DFT results

With r2SCAN, we obtain for In7Pt2Ce (I4/mmm) a minimum platinum–indium bond distance d_min of 2.73 Å and a minimum cerium–indium bond distance d_min of 3.28 Å.
Calculations on K2GeF4 (Cmcm) with r2SCAN yield a minimum germanium–fluorine bond distance d_min of 1.85 Å and a minimum potassium–fluorine bond distance d_min of 2.66 Å.
Calculations on C6H4CaN2O5 (P2_1/c) with r2SCAN+rVV10 yield a minimum oxygen–hydrogen bond distance d_min of 0.96 Å, a minimum carbon–hydrogen bond distance d_min of 1.09 Å, a minimum carbon–oxygen bond distance d_min of 1.24 Å, a minimum carbon–nitrogen bond distance d_min of 1.33 Å and a minimum calcium–oxygen bond distance d_min of 2.30 Å.
With r2SCAN, we obtain for Ni12Hf2Si7 (P-3) a minimum nickel–silicon bond distance d_min of 2.25 Å and a minimum hafnium–silicon bond distance d_min of 2.79 Å.
Calculations on Ba4SrIn5Sn (P-6m2) with r2SCAN yield a first-neighbor distance r(In–In) of 2.98 Å, a minimum strontium–indium bond distance d_min of 3.39 Å, a minimum strontium–tin bond distance d_min of 3.63 Å and a minimum barium–indium bond distance d_min of 3.64 Å.
With r2SCAN, we obtain for Sc4Pd3Ga16 (P4/mmm) a minimum palladium–gallium bond distance d_min of 2.46 Å, a first-neighbor distance r(Ga–Ga) of 2.55 Å and a minimum scandium–gallium bond distance d_min of 2.90 Å.
Calculations on Eu2CaTeO6 (R-3) with r2SCAN yield a minimum tellurium–oxygen bond distance d_min of 1.94 Å, a minimum calcium–oxygen bond distance d_min of 2.29 Å and a minimum europium–oxygen bond distance d_min of 2.48 Å.
Calculations on PtTi2ZrN (P4/mmm) with r2SCAN yield a minimum titanium–nitrogen bond distance d_min of 2.05 Å, a minimum zirconium–nitrogen bond distance d_min of 2.20 Å and a minimum zirconium–platinum bond distance d_min of 2.90 Å.
Calculations on VNaCs2F6 (C2/m) with r2SCAN+U yield a minimum vanadium–fluorine bond distance d_min of 1.94 Å, a minimum sodium–fluorine bond distance d_min of 2.25 Å and a minimum cesium–fluorine bond distance d_min of 3.11 Å.
Calculations on FeMnGe (Pmmn) with r2SCAN yield a minimum iron–germanium bond distance d_min of 2.46 Å and a minimum manganese–germanium bond distance d_min of 2.54 Å.
Calculations on Pu2MnBa3O9 (P321) with r2SCAN+U yield a minimum plutonium–oxygen bond distance d_min of 2.11 Å, a minimum manganese–oxygen bond distance d_min of 2.12 Å and a minimum barium–oxygen bond distance d_min of 2.89 Å.
With r2SCAN, we obtain for W3Zr4 (P6/mmm) a first-neighbor distance r(W–W) of 2.65 Å and a first-neighbor distance r(Zr–Zr) of 2.66 Å.